Computed values

[GGA-PBE] Ti3SrBa2O9 (space group Pmm2): volume of the unit cell (15 atoms) = 194.9 Å³
[r²SCAN] ZrCa3O5 (space group P3): volume of the conventional unit cell = 371.2 Å³, number of atoms in the cell = 27, volume per atom = 13.75 Å³
[r²SCAN] BiScIn (space group P4/nmm): unit cell volume = 161.2 Å³, number of formula units Z = 2
[GGA-PBEsol] Mg4PtCu (space group I422): unit cell volume = 216.5 Å³, number of formula units Z = 2
[HSE06+D3] Sn2ThS4 (space group P2/c): unit-cell volume (14 atoms) = 349.7 Å³
[r2SCAN+rVV10] Au5Cr (space group Cmmm): volume of the conventional unit cell (Z = 2) = 203.4 Å³
[optB88-vdW] Li3Na3TePo2 (space group Imm2): cell volume V (Z = 2) = 535.4 Å³, volume per atom = 29.75 Å³
[r²SCAN] Sn4Pd (space group P3121): unit cell volume (Z = 3) = 366.4 Å³
[GGA-PBEsol] AlB2-type tantalum diboride: conventional cell volume = 27.08 Å³, number of formula units Z = 1
[GGA-PBEsol] Ti2SiO6 (space group C2): volume of the conventional unit cell (18 atoms) = 317.1 Å³, volume per atom = 17.61 Å³
[r2SCAN+rVV10] Pd2Be5MgTe8 (space group P-4m2): volume of the unit cell (Z = 1) = 394.2 Å³, volume per atom = 24.64 Å³
[rMS-RPBEl] AlCuV2 (space group P4/mmm): unit cell volume (Z = 1) = 52.99 Å³, volume per atom = 13.25 Å³